DFT results

Formula; Space group; Theory; Remark; Result
monoclinic CsAg2TlCl4; P2/m, No. 10; r²SCAN; -; "volume of the unit cell 223.7 Å³; number of atoms in the cell 8"
rhombohedral CsFeF6; R-3m, No. 166; MACE-MPA-0 (machine-learned potential); doubtful: it relaxed to a cell whose proportions differ from the given one's by over 8%; "volume of the unit cell (hexagonal axes) 469.7 Å³; number of formula units Z 3; volume per atom 19.57 Å³"
orthorhombic Tl2CuICl3; Immm, No. 71; r²SCAN+rVV10; -; "volume of the unit cell (Z = 2) 406.6 Å³; volume per atom 29.04 Å³"
trigonal Ru15CuB24; P3m1, No. 156; r²SCAN; -; volume of the unit cell (Z = 1) 373.6 Å³
hexagonal Ta5Ti; P-6m2, No. 187; PBEsol; -; "volume of the unit cell 106.2 Å³; number of atoms in the cell 6; volume per atom 17.70 Å³"
orthorhombic BiMg2VO6; Cmcm, No. 63; HSE06; -; "volume of the unit cell 532.8 Å³; number of formula units Z 4"
monoclinic Ti2Nb3Sn2; C2/m, No. 12; r²SCAN; -; "volume of the unit cell 260.8 Å³; number of formula units Z 2; volume per atom 18.63 Å³"
orthorhombic MgCuZn3O5; Imm2, No. 44; HSE06; -; volume of the unit cell (Z = 2) 237.6 Å³
ScGaN2; R-3m; PBE; -; volume of the unit cell (hexagonal axes, 24 atoms) 256.0 Å³
tetragonal CaCu2P2; I4/mmm, No. 139; r²SCAN; -; "volume of the unit cell 155.4 Å³; number of atoms in the cell 10; volume per atom 15.54 Å³"
trigonal CuI (copper iodide); P3m1, No. 156; PET-MAD-S 1.6+D3(BJ) (machine-learned potential); -; "volume of the unit cell 311.2 Å³; number of atoms in the cell 12; volume per atom 25.93 Å³"
La2Ag4ZnIn3; Amm2; HSE06; -; "volume of the unit cell 480.6 Å³; number of formula units Z 2; volume per atom 24.03 Å³"